Computed values

| formula | space group | case | theory | result |
|---|---|---|---|---|
| CoIrRuNb | Pmmm, orthorhombic | at a pressure of 4.5 GPa | HISS | density of states within about 0.2 eV of the Fermi energy 0.401 states/eV per atom; average Fermi velocity 6.675 10⁵ m/s |
| AlAg2SrSe4(001) | I222, orthorhombic | film 3.9 angstroms in thickness | PBEsol | density of states within about 0.2 eV of the Fermi energy 0.703 states/eV per atom |